First-principles data

Task: estimate the r2SCAN meta-GGA result for a (001) slab of AlGa₅Mg₆ [Immm] (film thickness 6.4 Å).
Answer: average nearest-neighbor distance 2.825 angstrom, slab thickness between the outermost nuclei 4.448 angstrom and minimum nearest-neighbour distance 2.728 angstrom